Simulation summary

| compound | symmetry | theory | result |
|---|---|---|---|
| LiGaTe2 | P-4m2 | PET-MAD-S 1.6+D3(BJ) (machine-learned potential) | unit cell volume (Z = 1) 115.4 Å³; volume per atom 28.85 Å³ |
| Hf6Sn2C | Fm-3m | DFT-r2SCAN | unit cell volume (Z = 4) 707.8 Å³; volume per atom 19.66 Å³ |